PBE run on Ta3NbC4 (space group Cmmm) finished: formation energy = -0.64 eV/atom
r2SCAN+rVV10 run on Cl1 I1 Pd1 (space group No. 14) finished: formation energy = -0.47 eV/atom
r²SCAN run on Li2 Na2 O4 Pb1 (space group No. 12) finished: formation energy = -1.63 eV/atom
PET-OMAD-S (machine-learned potential) run on B6 Y1 (space group No. 221) finished: formation energy = -0.40 eV/atom
r²SCAN run on BaAg4As2 (space group Cmmm), no spin finished: formation energy = -0.40 eV/atom
r2SCAN+rVV10 run on Ta2Se (space group P4/nmm) finished: formation energy = -0.54 eV/atom
r2SCAN+rVV10 run on Bi1 K1 Mn1 (space group No. 129) finished: formation energy = -0.40 eV/atom
PBEsol run on Al1 Mo6 Pt1 (space group No. 200) finished: formation energy = -0.19 eV/atom
PET-OMat-S (machine-learned potential) run on Co1 Ni1 Pd1 (space group No. 156) finished: formation energy = 0.07 eV/atom
r2SCAN+U run on MnVO3 (space group Cc) finished: formation energy = -2.27 eV/atom
LDA run on Ga3 Ti1 (space group No. 123) (remark: doubtful: it includes the strain energy of another functional's geometry) finished: formation energy = -0.17 eV/atom
r²SCAN run on Br4 K1 Sc1 (space group No. 14) finished: formation energy = -1.94 eV/atom
PET-MAD-S 1.6 (machine-learned potential) run on B32 LiAl finished: formation energy = -0.19 eV/atom [experiment: formation enthalpy = -13 kcal/mol (298 K)]
r2SCAN+D4 run on H2 S3 Si2 (space group No. 114) finished: formation energy = -0.51 eV/atom
PBE run on Co1 Ga2 Ge1 Ni1 (space group No. 156) finished: formation energy = -0.30 eV/atom
r²SCAN run on Ga1 La3 N1 (space group No. 63) finished: formation energy = -0.90 eV/atom